Simulation summary

Ca5Zn2Sn5 in Immm was studied in r2SCAN meta-GGA, where its energy above hull equals 63 meV/atom, its cohesive energy equals 3.08 eV/atom, its states at Fermi level equals 0.25 per eV per atom, its unenhanced Sommerfeld coefficient equals 7.0 mJ/(mol K²), its density equals 4.79 g/cm³ and its formation energy with spin-orbit coupling equals -0.609 eV/atom.
ZrZn$_2$Sn in P4/mmm, tetragonal was studied in r2SCAN meta-GGA, where its energy above hull equals 0.0 meV/atom, its cohesive energy equals 3.32 eV/atom, its states at Fermi level equals 0.26 per eV per atom, its unenhanced Sommerfeld coefficient equals 2.44 mJ/(mol K²), its density equals 7.80 g/cm³ and its formation energy with spin-orbit coupling equals -0.349 eV/atom.
Within r2SCAN meta-GGA, Mg2Ir4AlSi3 in P-4m2 is found to have an energy above hull of 61 meV/atom, a cohesive energy of 5.70 eV/atom, a states at Fermi level of 0.26 per eV per atom, an unenhanced Sommerfeld coefficient of 6.1 mJ/(mol K²), a density of 9.69 g/cm³ and a formation energy with spin-orbit coupling of -0.727 eV/atom.
Within r2SCAN meta-GGA, Sc$_4$GeAsS$_2$ in P2/m, monoclinic is found to have an energy above hull of 10 meV/atom, a cohesive energy of 5.31 eV/atom, a states at Fermi level of 0.23 per eV per atom, an unenhanced Sommerfeld coefficient of 4.40 mJ/(mol K²) and a density of 4.20 g/cm³.
AgZn$_2$Ga$_8$ in P-1, triclinic was studied in r2SCAN meta-GGA, where its energy above hull equals 99 meV/atom, its cohesive energy equals 2.51 eV/atom, its states at Fermi level equals 0.31 per eV per atom, its unenhanced Sommerfeld coefficient equals 8.0 mJ/(mol K²) and its density equals 6.84 g/cm³.
Within r2SCAN meta-GGA, CrCo$_2$Ni$_9$ in P4/mmm, tetragonal is found to have an energy above hull of 35 meV/atom, a cohesive energy of 4.54 eV/atom, a states at Fermi level of 1.09 per eV per atom, an unenhanced Sommerfeld coefficient of 30.8 mJ/(mol K²) and a density of 8.95 g/cm³.
Within r2SCAN meta-GGA, Mg3TaRh4 in Pmmm is found to have an energy above hull of 30 meV/atom, a cohesive energy of 4.99 eV/atom, a states at Fermi level of 0.34 per eV per atom, an unenhanced Sommerfeld coefficient of 6.32 mJ/(mol K²), a density of 9.14 g/cm³ and a formation energy with spin-orbit coupling of -0.628 eV/atom.
Within r2SCAN+rVV10, NaY$_3$Te$_4$ in Cmmm, orthorhombic is found to have an energy above hull of 6 meV/atom, a cohesive energy of 4.59 eV/atom, a states at Fermi level of 0.38 per eV per atom, an unenhanced Sommerfeld coefficient of 7.12 mJ/(mol K²), a density of 5.65 g/cm³ and a formation energy with spin-orbit coupling of -1.563 eV/atom.
Within r2SCAN meta-GGA, Au$_4$InSi in P-1, triclinic is found to have an energy above hull of 7 meV/atom, a cohesive energy of 3.56 eV/atom, a states at Fermi level of 0.27 per eV per atom, an unenhanced Sommerfeld coefficient of 3.84 mJ/(mol K²), a density of 13.13 g/cm³ and a formation energy with spin-orbit coupling of -0.108 eV/atom.
Sc$_6$Cu$_2$In in Immm, orthorhombic was studied in r2SCAN meta-GGA, where its energy above hull equals 33 meV/atom, its cohesive energy equals 4.08 eV/atom, its states at Fermi level equals 0.65 per eV per atom, its unenhanced Sommerfeld coefficient equals 13.77 mJ/(mol K²) and its density equals 4.45 g/cm³.
LuNi7O12 in Im-3 was studied in r2SCAN+U, where its energy above hull equals 90 meV/atom, its states at Fermi level equals 0.15 per eV per atom, its unenhanced Sommerfeld coefficient equals 7.2 mJ/(mol K²) and its density equals 7.00 g/cm³.
Within r2SCAN meta-GGA, CaPtZn in Cmcm, orthorhombic is found to have an energy above hull of 52 meV/atom, a cohesive energy of 3.89 eV/atom, a states at Fermi level of 0.37 per eV per atom, an unenhanced Sommerfeld coefficient of 2.61 mJ/(mol K²), a density of 8.41 g/cm³ and a formation energy with spin-orbit coupling of -0.782 eV/atom.
Within r2SCAN meta-GGA, SrCa2Pd7Pt2 in R-3m is found to have an energy above hull of 76 meV/atom, a cohesive energy of 4.41 eV/atom, a states at Fermi level of 0.85 per eV per atom, an unenhanced Sommerfeld coefficient of 24.0 mJ/(mol K²), a density of 9.67 g/cm³ and a formation energy with spin-orbit coupling of -0.567 eV/atom.
ScMg2Ni in I4/mmm was studied in r2SCAN meta-GGA, where its energy above hull equals 48 meV/atom, its cohesive energy equals 3.22 eV/atom, its states at Fermi level equals 0.61 per eV per atom, its unenhanced Sommerfeld coefficient equals 5.80 mJ/(mol K²) and its density equals 3.36 g/cm³.
Within r2SCAN meta-GGA, La2Fe in C2/m is found to have an energy above hull of 176 meV/atom, a cohesive energy of 4.00 eV/atom, a states at Fermi level of 0.95 per eV per atom, an unenhanced Sommerfeld coefficient of 6.69 mJ/(mol K²) and a density of 6.18 g/cm³.
Cs$_3$LiPu$_2$Br$_9$ in P-3m1, trigonal was studied in r2SCAN+rVV10, where its energy above hull equals 0.0 meV/atom, its cohesive energy equals 3.63 eV/atom, its states at Fermi level equals 0.40 per eV per atom, its unenhanced Sommerfeld coefficient equals 14.2 mJ/(mol K²), its density equals 4.95 g/cm³ and its formation energy with spin-orbit coupling equals -1.949 eV/atom.
Within r2SCAN meta-GGA, La$_7$Co$_2$In$_3$ in Cmmm, orthorhombic is found to have an energy above hull of 55 meV/atom, a cohesive energy of 4.02 eV/atom, a states at Fermi level of 0.71 per eV per atom, an unenhanced Sommerfeld coefficient of 20.2 mJ/(mol K²) and a density of 6.64 g/cm³.
Within r2SCAN meta-GGA, Hf$_8$C$_2$O in C2/m, monoclinic is found to have an energy above hull of 84 meV/atom, a cohesive energy of 7.15 eV/atom, a states at Fermi level of 0.37 per eV per atom, an unenhanced Sommerfeld coefficient of 9.7 mJ/(mol K²), a density of 12.81 g/cm³ and a formation energy with spin-orbit coupling of -0.882 eV/atom.
Within r2SCAN meta-GGA, TaNbNiP in P2$_1$/m, monoclinic is found to have an energy above hull of 37 meV/atom, a cohesive energy of 6.38 eV/atom, a states at Fermi level of 0.49 per eV per atom, an unenhanced Sommerfeld coefficient of 4.60 mJ/(mol K²), a density of 10.52 g/cm³ and a formation energy with spin-orbit coupling of -0.769 eV/atom.
Within r2SCAN meta-GGA, La$_3$Al$_2$Si$_2$ in Immm, orthorhombic is found to have an energy above hull of 0.0 meV/atom, a cohesive energy of 4.76 eV/atom, a states at Fermi level of 0.42 per eV per atom, an unenhanced Sommerfeld coefficient of 6.86 mJ/(mol K²) and a density of 4.84 g/cm³.
Ca$_2$Pd$_6$Ge in C2/m, monoclinic was studied in r2SCAN meta-GGA, where its energy above hull equals 34 meV/atom, its cohesive energy equals 4.29 eV/atom, its states at Fermi level equals 0.25 per eV per atom, its unenhanced Sommerfeld coefficient equals 5.31 mJ/(mol K²) and its density equals 8.11 g/cm³.
Within r2SCAN meta-GGA, Ti$_2$WP$_2$ in P4/mbm, tetragonal is found to have an energy above hull of 129 meV/atom, a cohesive energy of 5.74 eV/atom, a states at Fermi level of 0.50 per eV per atom, an unenhanced Sommerfeld coefficient of 5.85 mJ/(mol K²), a density of 8.06 g/cm³ and a formation energy with spin-orbit coupling of -0.912 eV/atom.
Within r2SCAN meta-GGA, La$_3$Pt$_5$Si in Imma, orthorhombic is found to have an energy above hull of 16 meV/atom, a cohesive energy of 6.19 eV/atom, a states at Fermi level of 0.48 per eV per atom, an unenhanced Sommerfeld coefficient of 10.08 mJ/(mol K²), a density of 12.52 g/cm³ and a formation energy with spin-orbit coupling of -1.164 eV/atom.
La$_3$Pt$_3$Ge in C2/m, monoclinic was studied in r2SCAN meta-GGA, where its energy above hull equals 86 meV/atom, its cohesive energy equals 5.83 eV/atom, its states at Fermi level equals 0.73 per eV per atom, its unenhanced Sommerfeld coefficient equals 11.97 mJ/(mol K²), its density equals 10.62 g/cm³ and its formation energy with spin-orbit coupling equals -1.135 eV/atom.